Computed values

[r2SCAN+rVV10] Rb2YScSe4 (space group P2/m): unit-cell volume (8 atoms) = 229.4 Å³
[DFT-r2SCAN] hexagonal SrCaF4 (space group P-6): unit-cell volume = 238.3 Å³, number of formula units Z = 3
[DFT-r2SCAN] tetragonal Hf2MnZn (space group P4/mmm): unit-cell volume (4 atoms) = 67.00 Å³, volume per atom = 16.75 Å³
[r2SCAN+rVV10] triclinic AuIn31Sn16S16 (space group P1): unit-cell volume = 1942 Å³, number of formula units Z = 1
[r2SCAN+U+rVV10] Li2TiCl4 (space group Imma): unit-cell volume = 568.4 Å³, number of formula units Z = 4
[DFT-r2SCAN] Zn8Ga4TaSb3N16 (space group P1): unit-cell volume = 398.1 Å³, number of formula units Z = 1
[DFT-r2SCAN] chalcopyrite AgGaSe2: unit-cell volume (16 atoms) = 398.0 Å³, volume per atom = 24.87 Å³
[DFT-r2SCAN] Na3ScCr2S6 (space group C2/m): unit-cell volume = 445.9 Å³, number of formula units Z = 2
[DFT-r2SCAN] trigonal Ge (space group P-3m1): unit-cell volume (11 atoms) = 250.8 Å³, volume per atom = 22.80 Å³
[DFT-r2SCAN] tetragonal La2GeS (space group I4_1/amd): unit-cell volume = 455.2 Å³, number of formula units Z = 4, volume per atom = 28.45 Å³
[WC] trigonal GaBN2 (space group P3m1): unit-cell volume = 34.35 Å³, number of atoms in the cell = 4
[DFT-PBE] Hf2ZrTa3N6 (space group P-62m): unit-cell volume (Z = 1) = 135.1 Å³
[DFT-HSE06] monoclinic GeSi (space group P2_1): unit-cell volume = 685.1 Å³, number of formula units Z = 16
[DFT-HSE06] NaLa2FeO6 (space group R-3): unit-cell volume (hexagonal axes, Z = 3) = 368.1 Å³, volume per atom = 12.27 Å³
[PET-OMAD-S (machine-learned potential)] LuPtBi (space group P-43m): unit-cell volume (Z = 4) = 298.6 Å³, volume per atom = 24.88 Å³
[SOGGA] tetragonal SbSO (space group I4/mmm): unit-cell volume = 201.1 Å³, number of atoms in the cell = 12
[r2SCAN+rVV10] orthorhombic CaIrAu (space group Imma): unit-cell volume (Z = 4) = 227.9 Å³
[DFT-PBEsol] zinc-blende PbTe: unit-cell volume = 372.0 Å³, number of formula units Z = 4
[PBE+D3(BJ)] LaYI6 (space group R3): unit-cell volume (hexagonal axes, 24 atoms) = 1046 Å³
[HSE06+D3] orthorhombic B3P2N (space group Cmc2_1): unit-cell volume (Z = 4) = 221.3 Å³, volume per atom = 9.220 Å³
[DFT-r2SCAN] Na2Ga2O(BO3)2 (space group P-31c): unit-cell volume = 318.0 Å³, number of atoms in the cell = 26
[PET-OMat-S (machine-learned potential)] hexagonal HgS (space group P6_3mc): unit-cell volume = 431.7 Å³, number of atoms in the cell = 16
[optPBE-vdW] tetragonal Ag2ZnGeTe4 (space group I-42m): unit-cell volume = 512.3 Å³, number of atoms in the cell = 16
[DFT-r2SCAN] tetragonal ordered Mo0.125W0.875 (space group P4/mmm): unit-cell volume = 127.5 Å³, number of atoms in the cell = 8